Compound, Symmetry, Case, Functional, Longest Te–X distance (X = first-shell neighbor) [angstrom], Strain perpendicular to the (001) plane [%]
Ge2 Pb1 Te3, No. 8, -2% biaxial strain in the (001) plane, r2SCAN, 3.628, 6.914